Calculated properties

Q: What does r2SCAN+rVV10 give for Ca4BiAsBr2 (P2/m)?
A: The distance to the convex hull is 73 meV per atom, the E_coh is 3.80 eV atom⁻¹, the ρ is 4.17 g/cm3 and the DFT+SOC formation energy is -1.616 eV atom⁻¹.

Task: estimate the r²SCAN result for K2 O6 Ta1 V1 (#99).
Answer: distance to the convex hull 70 meV per atom, E_coh 5.80 eV atom⁻¹, ρ 5.49 g/cm3 and DFT+SOC formation energy -2.663 eV atom⁻¹